crystal  symmetry  case  theory  remark  result
AgPdCa4  P4/mcc, No. 124  -  DFT (r2SCAN)  -  bulk modulus 34 GPa
HfBaN2  P4/nmm, No. 129  K-on-Ba substitution (K_Ba)  r2SCAN with HSE06 band edges  -  transition level above valence band (0/-1) 0.02 eV; transition level below conduction band (0/-1) 2.27 eV
TaK2Br2Cl4  C2/m, No. 12  -  r2SCAN+rVV10  -  volume 28.0 Å³ per atom
Zr4Co7Ge6  Im-3m  -  DFT (r2SCAN)  -  interband ε2 (0.5 eV) 26; interband ε2 (0.75 eV) 28; interband ε2 (1 eV) 31; interband ε2 (1.25 eV) 29; interband ε2 (1.5 eV) 29; interband ε2 (2 eV) 26
InGa2B3N6  P-62m, No. 189  -  SCAN  doubtful: the result may owe much to the strain of another method's geometry  mean electron mass 0.31 electron masses
CrSc2Tl3S6  C2/m, No. 12  -  r2SCAN shifted to the HSE06 gap  -  refractive index at long wavelengths 2.94; electronic permittivity 8.65; refractive index at 589 nm 3.45; birefringence at long wavelengths 0.105; birefringence at 589 nm 0.173; onset of direct absorption at 1 per μm 1.91 eV
Rh3PrC  Pm-3m, No. 221  mobile electrons  hybrid DFT (HSE06)  -  Seebeck coefficient at 300 K (doping 1e+18 per cm³) -5 μV/K; Seebeck coefficient at 300 K (doping 1e+19 per cm³) -5 μV/K; Seebeck coefficient at 300 K (doping 1e+20 per cm³) -5 μV/K; Seebeck coefficient at 300 K (doping 1e+21 per cm³) -5 μV/K
Mo2CrTe2Se4  Pc, No. 7  -  r2SCAN+rVV10  -  sizes of spin moments (with spin-orbit coupling, Cr) 2.84 μB